Calculated properties

We ran DFT (r2SCAN) on Y2IrCu (space group P21/m) and found that its CIELAB lightness L* is 76, its a* is 0.00, its b* is -3 and its chroma in the CIE L*a*b* colour space is 3. We ran DFT (r2SCAN) on InAlB2P4 (space group P3m1) ((0001) in-plane biaxial strain of -3%) and found that its DOS near EF (about ±0.2 eV) is 0.161 states/eV per atom, its energy difference ΔE with respect to the unstrained lattice is 21.24 meV atom⁻¹ and its avg. in-plane stress (+ = tension) is -6.612 GPa. We ran DFT (r2SCAN) on W4Mo4Re3Si22 (space group Cm) and found that its heat of formation is -0.35 eV/atom. When ThOS (space group P4/nmm) is calculated with HSE06 + spin-orbit coupling, the Seebeck tensor component Saa at 900 K without doping is -383 μV/K and the intrinsic Seebeck coefficient along the c axis at 900 K is -63 μV/K. When Sm2Co(SO4)2(TeO3)2 (space group P-1) is calculated with r2SCAN+U, the F_vib(50 K) is 78 meV atom⁻¹, the F_vib(100 K) is 76 meV atom⁻¹, the F_vib(200 K) is 65 meV atom⁻¹, the F_vib(298 K) is 48 meV atom⁻¹, the F_vib(600 K) is -40 meV atom⁻¹ and the F_vib(1000 K) is -209 meV atom⁻¹. When Li2PdP2O7 (space group Imma) is calculated with DFT (r2SCAN), the single-axis rms displacement u_rms (Li, 0 K) is 0.088 angstrom, the single-axis rms displacement u_rms (Pd, 0 K) is 0.038 angstrom, the single-axis rms displacement u_rms (P, 0 K) is 0.043 angstrom and the single-axis rms displacement u_rms (O, 0 K) is 0.058 angstrom. When Na3RuH7 (space group P4_2/mnm) is calculated with DFT (r2SCAN), the in-plane electron effective mass m*ab is 0.60 m₀ and the electron effective mass along c is 2.5 m₀. When SiP2O7 (space group P2_1/c) is calculated with DFT (r2SCAN), the elastic modulus c44 is 115 GPa, the elastic modulus c55 is 156 GPa, the elastic modulus c66 is 123 GPa, the elastic modulus c15 is -14.4 GPa, the elastic modulus c25 is -22.3 GPa and the elastic modulus c35 is -31.7 GPa. When BeSe (100) (F-43m) on top of CdSe (11-20) (P6_3mc) is calculated with r2SCAN+rVV10, the work per unit area to separate the interface into two free surfaces is 0.931 J m⁻², the minimum interfacial distance is 2.10 angstrom and the interfacial dipole energy is -0.305 eV. We ran DFT (r2SCAN) on InCr5S8 (space group C2/m) and found that its shear modulus is 37.5 GPa, its elastic modulus is 93.6 GPa, its transverse contraction ratio is 0.25, its ρ is 4.06 g/cm3, its bulk modulus is 59.6 GPa and its universal anisotropy index A^U is 0.49. When Pd2Pt5Ag (space group Pbam) is calculated with DFT (r2SCAN), the CIELAB lightness L* is 89, the a* is 0.00, the b* is 4 and the chroma in the CIE L*a*b* colour space is 4. We ran hybrid DFT (HSE06) on a Se antisite on the Zn site in ordered ZnSe0.25S0.75 (space group P-43m) and found that its (2−/−) CTL above the VBM is 2.22 eV and its (2−/−) CTL below the CBM is 0.84 eV. We ran r2SCAN+rVV10 on C15H13NO2 (space group P-1) and found that its nitrogen 2p occupation number per atom is 1.8 and its band center ε_2p − E_VBM of occupied N states is -8.32 eV. When C26H26BrN3O3 (space group P1) is calculated with r2SCAN+rVV10, the heat of formation is -0.10 eV/atom. We ran DFT (r2SCAN) on Sc5Cu2 (space group C2/c) and found that its B0 is 65 GPa. We ran r2SCAN+U on Sr3CaFe4O12 (space group Amm2) and found that its saturation magnetisation μ_0M_s is 0.83 T and its DOS spin polarization at EF is 100 %. When Ba2CaS3 (space group Immm) is calculated with DFT (PBEsol), the cell volume per atom is 28.7 Å^3/atom. When Ba2AlMoO6 (space group C2/m) is calculated with r2SCAN+U, the magnetization M is 0.00 μB/atom. We ran DFT (r2SCAN) on AgTiF5 (space group Immm) and found that its dE_g/dP is -99.8 meV/GPa, its calculated V(dE_g/dV) is 4.59 eV, its calculated dE_g^dir/d ln V is 4.55 eV and its bulk modulus is 45.9 GPa. When the (101) surface of ZrAg2 (space group I4/mmm) (ending in half a plane of Zr over Ag) is calculated with DFT (r2SCAN), the E_surf is 1.69 J m⁻². When Mg3Hf2ZrN6 (space group C2/m) is calculated with DFT (r2SCAN), the mean polar LO phonon energy is 79 meV. We ran PBEsol, at the ground state's structure on NaLiCaBr4 (space group Pnma) and found that its estimated depth of the Ce³⁺ 5d level below the conduction band edge is 1.85 eV. When Hg3AsSe4I (space group P63mc) (at 300 K) is calculated with r2SCAN+rVV10, the force from third-order IFCs as % of that from second-order IFCs at classical thermal displacements is 21, the four-phonon share of heat-carrying phonon scattering in per cent is 36 and the percentage of lattice thermal conductivity from wave-like tunnelling is 23. When FeAuF6 (space group R-3) ((10-10) in-plane biaxial strain of -1.6%) is calculated with MACE-MPA-0 (machine-learned potential) (remark: without LO-TO splitting), the highest phonon wavenumber at q = 0 (without LO–TO splitting) is 619 1/cm. When RbGa2Al5O2N6 (space group Cmc21) is calculated with hybrid DFT (HSE06), the calculated direct band gap is 4.34 eV. We ran DFT (r2SCAN) on a neutral vacancy on the O sublattice in Ni3Th9O16 (space group P-3m1) and found that its vacancy-induced change in total magnetic moment is 0.00 Bohr magnetons. We ran DFT (r2SCAN) on Pt2CuB2 (space group I4/mmm) and found that its platinum 5d occupation number per atom is 8.7, its mean energy of the filled platinum 5d states measured from the Fermi level is -4.88 eV, its copper 3d occupation number per atom is 9.7, its mean energy of the filled copper 3d states measured from the Fermi level is -2.63 eV, its boron 2p occupation number per atom is 2.4 and its mean energy of the filled boron 2p states measured from the Fermi level is -5.83 eV. When Cs3AgTe2O8 (space group P-3m1) is calculated with DFT (r2SCAN), the cell volume per atom is 20.9 Å^3/atom. When Ti2SeS3 (space group Pm) is calculated with r2SCAN+rVV10, the elastic modulus c44 is 13.3 GPa, the elastic modulus c55 is 12.7 GPa, the elastic modulus c66 is 53.2 GPa, the elastic modulus c15 is 3.3 GPa, the elastic modulus c25 is -3.8 GPa and the elastic modulus c35 is 0.1 GPa. When Ag6Au3In2 (space group C2/m) is calculated with DFT (r2SCAN), the mean Bader charge on silver atoms is 0.04 e, the mean Bader charge on gold atoms is -0.50 e and the mean Bader charge on indium atoms is 0.65 e. We ran r2SCAN+rVV10 shifted to the HSE06 gap on CsNaPaS3 (space group P2_1/m) and found that its calculated absorption onset relative to the band gap is 0.08 eV, its direct absorption onset at α = 10 μm⁻¹ is 2.26 eV, its coefficient of direct absorption for 589 nm light is 0.00 per μm and its theoretical maximum power conversion efficiency of a 0.5 μm thick solar cell from direct absorption is 15.7 %. When BiGaTe3 (space group Cmc2_1) is calculated with PET-OMat-S+D3(BJ) (machine-learned potential), the cell volume per atom is 34.0 Å^3/atom.